Simulation summary

Within r²SCAN, MgAg3Zn2 (P4/mmm, No. 123) is found to have a mean Bader basin volume V_Bader of Mg of 6.1 Å^3, a mean Bader basin volume V_Bader of Ag of 21.6 Å^3 and a mean Bader basin volume V_Bader of Zn of 13.5 Å^3.